Computed values

With DFT-r2SCAN, we obtain for Nb₃RhIr₂ intermetallic in No. 123 a mean interband ε2 from 800 to 2500 nm of 21.
Calculations on La₂ZnSb₄ (lanthanum zinc antimonide) in No. 115 with r²SCAN+rVV10 yield a mean interband ε2 from 800 to 2500 nm of 14.